Simulation summary

[DFT (PBE)] kermesite (antimony oxysulfide) in P-1, #2: conventional cell volume = 489.2 Å³, number of formula units Z = 4
[GAM] XA-type Fe2CoSi: conventional cell volume = 174.1 Å³, number of formula units Z = 4
[DFT (r2SCAN)] Hf17Pd17Sn16H4 in I-4, #82: conventional cell volume = 2148 Å³, number of formula units Z = 2
[DFT (r2SCAN)] LiMgGe in F-43m, #216: conventional cell volume = 247.2 Å³, number of formula units Z = 4